{"compound": "BaMn₂Sn₂", "space_group": "No. 139", "method": "optB86b-vdW", "mean density of states in a window of roughly ±0.2 eV centred on EF [states/eV per atom]": 0.396, "largest local magnetic moment (spin contribution) [μB]": 3.694}